According to DFT (LDA), ScSb3SeTe5 (space group Pm, monoclinic) has an E_f of -0.4 eV atom⁻¹.